According to PET-OMat-S (machine-learned potential), VInAgF6 [No. 216] has a unit cell volume of 654.2 Å³ and a number of formula units Z of 4.

At the PET-OMAD-S (machine-learned potential) level, AuBa2 [No. 166] shows a unit cell volume (hexagonal axes) of 414.0 Å³, a number of formula units Z of 3 and a volume per atom of 46.00 Å³.

At the LDA level, Cd3MgZn2Te6 [P31m] shows a unit cell volume (Z = 1) of 376.1 Å³ and a volume per atom of 31.34 Å³.

According to SevenNet-l3i5 (machine-learned potential), CoRu7 [No. 47] has a cell volume V of 109.3 Å³ and a number of formula units Z of 1.

At the PET-OMat-S (machine-learned potential) level, Ru3OsAs8 [No. 12] shows a volume of the unit cell of 413.9 Å³, a number of formula units Z of 2 and a volume per atom of 17.25 Å³.

At the r2SCAN level, LaY3Au2 [Pmc21] shows a unit-cell volume (12 atoms) of 329.0 Å³.

At the r2SCAN+rVV10 level, zinc tin diphosphide [No. 33] shows a cell volume V of 357.8 Å³ and a number of atoms in the cell of 16.

According to HSE06, AlCuSi2P4 [No. 121] has a unit cell volume (Z = 2) of 295.8 Å³.

At the r2SCAN level, BiBaSbSe2 [No. 129] shows a unit cell volume of 319.1 Å³, a number of atoms in the cell of 10 and a volume per atom of 31.91 Å³.

At the HSE06+D3 level, xenon [No. 225] shows a cell volume V (4 atoms) of 289.4 Å³.

According to PBEsol, Nb2WRu4Co [C2/m] has a unit cell volume of 227.2 Å³, a number of atoms in the cell of 16 and a volume per atom of 14.20 Å³.

According to rigid-ion Morse (force field), Zn2TiSiO6 [P4/mmm] has a unit cell volume (10 atoms) of 101.4 Å³.

At the PET-OMAD-S (machine-learned potential) level, ordered Sn0.5Si4.5C [No. 143] shows a unit cell volume of 204.3 Å³, a number of atoms in the cell of 12 and a volume per atom of 17.02 Å³.

At the LDA level, MgBNi3 [Pm-3m] shows a unit cell volume (5 atoms) of 53.91 Å³.

According to HSE06+D3, rock-salt lead(II) telluride [No. 225] has a cell volume of 260.9 Å³, a number of atoms in the cell of 8 and a volume per atom of 32.61 Å³.

At the r2SCAN level, AlInAu2Th [No. 129] shows a unit cell volume (10 atoms) of 215.9 Å³.

At the PBEsol level, SnSi2 [P3m1] shows a unit cell volume of 147.1 Å³, a number of atoms in the cell of 6 and a volume per atom of 24.52 Å³.

At the HISS level, Ta2NbCN2 [Pm] shows a unit cell volume (6 atoms) of 68.61 Å³.

According to HSE06, yavapaiite-type BaGeP2O8 [No. 12] has a unit cell volume (Z = 2) of 316.3 Å³ and a volume per atom of 13.18 Å³.

According to SevenNet-0 (machine-learned potential), Ir2Se3 [Pbcn] has a cell volume V of 371.4 Å³, a number of formula units Z of 4 and a volume per atom of 18.57 Å³.

At the r2SCAN level, Pd2Co [No. 12] shows a unit cell volume of 166.2 Å³ and a number of formula units Z of 4.

According to PBE, ordered In0.5Al0.5As0.5Sb0.5 [No. 160] has a cell volume (hexagonal axes, 12 atoms) of 358.7 Å³ and a volume per atom of 29.89 Å³.

At the r2SCAN+rVV10 level, ordered W0.5Mo0.5Se2 [No. 51] shows a conventional cell volume (12 atoms) of 248.0 Å³ and a volume per atom of 20.67 Å³.

At the PBEsol level, Cu6Ni [No. 2] shows a conventional cell volume (7 atoms) of 78.00 Å³ and a volume per atom of 11.14 Å³.